Calculated properties

HSE06 hybrid DFT gives orthorhombic Ra<sub>2</sub>MoO<sub>5</sub> (Pna2<sub>1</sub>, #33) a calculated electronic band gap of 4.31 eV.
HSE06@PBE predicts that tetragonal In<sub>2</sub>AlP<sub>3</sub> (I-4m2, #119) has a calculated electronic band gap of 2.08 eV.